formula; space group; case; theory; remark; result
EuSbO2I; Cmcm; -; r²SCAN; -; magnetic moment at the Eu site 6.75 μB
Ba2GdAlSe5; P-1; -; r2SCAN+rVV10; -; "Gd-site V_zz 4.85 ×10²¹ V/m²; EFG asymmetry parameter η at the Gd site 0.69; modulus of the gadolinium nuclear quadrupole coupling e²Qq/h 149 MHz; maximum gadolinium nuclear quadrupole resonance (NQR) frequency 80.0 MHz; Al-site V_zz 1.28 ×10²¹ V/m²; EFG asymmetry parameter η at the Al site 0.97"
CoZrF6; R-3; -; HSE; -; E_form -3.44 eV atom⁻¹
LaPtGa6; P4/mmm; -; r²SCAN; -; "rms Fermi velocity √⟨v_F²⟩ 0.77 ×10⁶ m/s; logarithmic average phonon frequency ω_log 12 meV; λ-weighted rms phonon frequency √⟨ω²⟩ 15 meV; EPC constant λ × second moment of the phonon energy ⟨ω²⟩ 100 meV²; phonon energy at 50% of the integrated e-ph coupling strength λ 12 meV; ħω_max 33 meV"
palladosilicide (palladium silicide); -; single tellurium impurity atom; r²SCAN; "it replaces Si; with a chemical potential of -1.28 eV for the replaced atom"; enthalpy of solution from the pure element 0.05 eV
Y4N3; R-3m; (11-20) surface plane, 8.6 Å slab; HSE; -; calculated bandgap 0.00 eV
Cs3SiF7; P4/mbm; -; r²SCAN; -; electron effective mass 0.46 m_0
ZrTiBi; I4/mmm; -; r²SCAN; -; d ln M/d ln V 2.15
ErAuAl; Pnma; -; r²SCAN; -; "first-neighbor distance r(Au–Al) 2.60 Å; first-neighbor distance r(Er–Au) 2.99 Å"
CaTiSiGeO7; P1; -; DD-PBE0; -; calculated direct gap E_g,dir 5.705 eV
SbAsO3; Cc; -; r2SCAN+rVV10; -; "shear elastic modulus 11 GPa; Young's modulus 28 GPa"
AuCu3-type LaPd3; -; -; r²SCAN; -; "scattering efficiency of the strongest Raman line 0 ×10⁻⁹ per cm per sr; total Raman scattering efficiency 0 ×10⁻⁹ per cm per sr"
La6Bi2AsTe3; C2/m; -; r2SCAN+rVV10; -; "DOS-weighted average of E − E_F over occupied Bi 6p states -2.30 eV; number of 4s electrons per arsenic atom in filled states 1.5; DOS-weighted average of E − E_F over occupied As 4s states -10.63 eV; number of 4p electrons per arsenic atom in filled states 3.8; DOS-weighted average of E − E_F over occupied As 4p states -2.68 eV; number of 5s electrons per tellurium atom in filled states 1.6"
CaPdF6(01-12) (R-3) covered by NbSb2(001) (C2/m); -; -; r2SCAN+rVV10; this method failed a lab check: work of separation; interface separation energy 4.36 J/m^2
C7H15BrN2O; P2_1; -; r2SCAN+rVV10; -; "mean net atomic charge of C from Bader analysis 0.35 e; mean net atomic charge of H from Bader analysis 0.12 e; mean net atomic charge of O from Bader analysis -1.17 e; mean net atomic charge of N from Bader analysis -1.18 e; mean net atomic charge of Br from Bader analysis -0.74 e"
CoRuP4; P2/m; -; r²SCAN; -; "number of 3d electrons per cobalt atom in filled states 7.9; DOS-weighted average of E − E_F over occupied Co 3d states -2.48 eV; number of 4d electrons per ruthenium atom in filled states 7.3; DOS-weighted average of E − E_F over occupied Ru 4d states -3.36 eV; number of 3p electrons per phosphorus atom in filled states 3.4; DOS-weighted average of E − E_F over occupied P 3p states -4.44 eV"
Ba5Cr3O13; P2_1; -; HSE; -; calculated bandgap 1.68 eV
BaSbO2F; Cmcm; F vacancy; DD-RSH-CAM; -; "trap level E_t − E_v (+/0) 3.98 eV; donor ionization energy (+/0) 1.36 eV; acceptor ionization energy (0/-) 4.81 eV; trap depth E_c − E_t (0/-) 0.53 eV"
perovskite manganese titanate; -; -; r²SCAN; -; "energy gain ΔE of the lowest spin order identified, collinear or noncollinear, vs. the candidate's own order 0.6 meV per magnetic atom; stabilisation energy of non-collinear magnetic order at fixed crystal structure 0.6 meV per magnetic atom; ∠(S_i, S_j) for the closest spins that are neither parallel nor antiparallel 120 degrees; E(lowest collinear) − E(noncollinear) 0.6 meV per magnetic atom; noncoplanar stabilization energy relative to the most stable coplanar or collinear spin configuration 0.0 meV per magnetic atom; energy of the FM state above the lowest magnetic order (collinear or noncollinear) 34 meV per magnetic atom"
EuAg2SiSe4; I222; -; r2SCAN+rVV10; -; "ΔE_hull 36 meV atom⁻¹; cohesive energy E_c 3.88 eV atom⁻¹; density 6.13 g cm⁻³"
Hf2Co3Ni; R-3m; -; r2SCAN+SOC; -; "Hf orbital moment for magnetization along the c axis -0.014 μB; Co orbital moment for magnetization along the c axis 0.066 μB; Ni orbital moment for magnetization along the c axis 0.008 μB; cobalt orbital moment m_orb for S ∥ a 0.090 μB"
NaAg2IrBr8; P-1; -; HSE; -; calculated bandgap 0.72 eV
La2Rh4Ge3P; P-4m2; -; r²SCAN; -; "ħω_p (intraband, unscreened) 3.74 eV; minimum principal-axis bare plasma energy ħω_p,min 2.75 eV; ħω of the lowest plasmon 16.11 eV; Q_LSP (−ε′/ε″) at 633 nm 0.01; total solar absorptance of an opaque surface 45 %; T_vis of a 10 nm film 34 %"
Ta2Nb2MoP5; P-6m2; uniaxially strained by -0.75% along [11-20]; BEEF-vdW; -; calculated bandgap 0.00 eV
C7H13Cl3HgN2; Cc; -; r2SCAN+rVV10; -; "ΔE_hull 170 meV atom⁻¹; cohesive energy E_c 4.07 eV atom⁻¹; density 2.37 g cm⁻³; heat of formation with spin-orbit effects included -0.274 eV atom⁻¹"
scheelite gadolinium niobate; -; -; r²SCAN; -; "modulus of the niobium nuclear quadrupole coupling e²Qq/h 61.6 MHz; maximum niobium nuclear quadrupole resonance (NQR) frequency 10.3 MHz; O-site V_zz 1.54 ×10²¹ V/m²; EFG asymmetry parameter η at the O site 0.24; modulus of the oxygen nuclear quadrupole coupling e²Qq/h 0.951 MHz; maximum oxygen nuclear quadrupole resonance (NQR) frequency 0.282 MHz"
Ca(OH)Cl (calcium hydroxychloride); P3m1; -; r2SCAN+rVV10; -; E_form -2.38 eV atom⁻¹
C2H4N4S; P2_1/c; -; r2SCAN+rVV10; -; "S-site V_zz 22.4 ×10²¹ V/m²; EFG asymmetry parameter η at the S site 0.88; modulus of the sulfur nuclear quadrupole coupling e²Qq/h 37.6 MHz; maximum sulfur nuclear quadrupole resonance (NQR) frequency 21.1 MHz"
monolayer α-In2Se3 (tetrahedral In down) on VS2; -; -; r2SCAN+rVV10 with HSE06 band edges; this method failed a lab check: a barrier's change between two contacts, against spectra; "E_c − E_F at the interface 1.292 eV; E_F − E_v at the interface 0.246 eV"
KSrPuBr6; P-31c; -; r2SCAN+U; -; "magnitude of the Pu spin magnetic moment with spin-orbit coupling 4.65 μB; total spin moment (SOC included) 4.86 μB per formula unit"
Hg2BeTe3; Imm2; (1 0 0) surface plane; r²SCAN; -; surface ionisation energy 5.05 eV
Ba3FeN3; P6_3/m; (10-11) surface plane, Ba termination above Ba and N, from the bulk band edges; HSE; -; surface ionisation energy 1.87 eV